DFT results

| compound | space group | functional | result |
|---|---|---|---|
| Mg2CdZnO4 | P4/mmm | r²SCAN | unit cell volume 85.38 Å³; number of formula units Z 1 |
| Ca2Pt3Ga | R-3m | r²SCAN | unit cell volume (hexagonal axes) 333.0 Å³; number of atoms in the cell 18 |
| Zr3ZnC | Pm-3m | r2SCAN+rVV10 | unit cell volume 91.10 Å³; number of formula units Z 1 |
| LuN | F-43m | r2SCAN-L | volume of the unit cell 134.6 Å³; number of formula units Z 4; volume per atom 16.83 Å³ |
| rock-salt HfC | Fm-3m | AM05 | volume of the conventional unit cell 97.25 Å³; number of formula units Z 4 |
| Rh2O3(II)-type Fe2O3 | Pbcn | r2SCAN+U | cell volume V 197.2 Å³; number of atoms in the cell 20 |
| Y2Ga | I4/mmm | GGA-PBEsol | volume of the unit cell 152.4 Å³; number of atoms in the cell 6 |
| LaZrN2 | R-3m | SevenNet-l3i5 (machine-learned potential) | volume of the unit cell (hexagonal axes, 12 atoms) 179.2 Å³ |
| Pt2AuCu | P4/mmm | EAM (force field) | volume of the unit cell (Z = 1) 57.63 Å³ |
| Zn2Ge2P3Sb | C2 | GGA-PBEsol | conventional cell volume 344.5 Å³; number of formula units Z 2 |
| KSi | I41/acd | r²SCAN | volume of the conventional unit cell 1928 Å³; number of atoms in the cell 64 |
| WReIrB6 | Ama2 | r²SCAN | unit cell volume 331.6 Å³; number of atoms in the cell 36; volume per atom 9.210 Å³ |
| W2TaAl3 | Cmmm | GGA-PBEsol | unit cell volume (Z = 2) 185.6 Å³ |
| TaNbCAs | P-6m2 | r²SCAN | unit cell volume 114.3 Å³; number of formula units Z 2; volume per atom 14.29 Å³ |
| PtCu3 | Pm-3m | GGA-PBEsol | unit cell volume (4 atoms) 49.37 Å³ |
| Be3Cd2Zn2Te7 | R3m | PET-OMAD-S (machine-learned potential) | unit cell volume (hexagonal axes, 42 atoms) 1137 Å³; volume per atom 27.07 Å³ |
| MnPTe3 | R-3 | r2SCAN+rVV10 | conventional cell volume (hexagonal axes) 869.7 Å³; number of formula units Z 6 |
| Ag2InGaSe4 | I-4 | PET-OMAD-S (machine-learned potential) | unit cell volume 428.7 Å³; number of formula units Z 2 |
| KIrIn3 | Pm-3m | r²SCAN | unit cell volume 141.1 Å³; number of atoms in the cell 5; volume per atom 28.22 Å³ |
| HfZr2N | Cmc21 | r²SCAN | conventional cell volume 286.4 Å³; number of atoms in the cell 16 |
| Ge2SnN4 | Pm | r²SCAN | unit cell volume (14 atoms) 191.5 Å³ |
| Hf2WNb2N5 | Immm | GGA-PBEsol | conventional cell volume 214.0 Å³; number of atoms in the cell 20 |
| ScGaTa2O8 | P-4m2 | HSE | conventional cell volume (12 atoms) 151.6 Å³ |
| Ba2SiSe4 | P21/m | SevenNet-l3i5 (machine-learned potential) | cell volume (Z = 2) 444.6 Å³ |
| RbBa2TlI6 | R3 | r²SCAN | conventional cell volume (hexagonal axes, Z = 3) 1620 Å³; volume per atom 54.00 Å³ |
| Ba2Sr2SnTe5 | Imm2 | r2SCAN+rVV10 | cell volume (20 atoms) 780.4 Å³; volume per atom 39.02 Å³ |
| Sn3Si5 | R3m | GFN1-xTB (tight binding) | unit-cell volume (hexagonal axes) 617.3 Å³; number of formula units Z 3 |
| H3BOF4 | R3 | GGA-PBE | unit cell volume (hexagonal axes) 368.8 Å³; number of atoms in the cell 27; volume per atom 13.66 Å³ |
| HgSe | Pnma | rVV10 | conventional cell volume (Z = 4) 231.1 Å³; volume per atom 28.89 Å³ |
| BaAc2O4 | Pnma | r²SCAN | volume of the unit cell (Z = 4) 540.1 Å³ |
| Be2CuScTe4 | Fmm2 | HSE | unit cell volume 843.3 Å³; number of atoms in the cell 32; volume per atom 26.35 Å³ |
| AgPbAlTe3 | Cm | PBEsol+U | unit cell volume (12 atoms) 398.9 Å³ |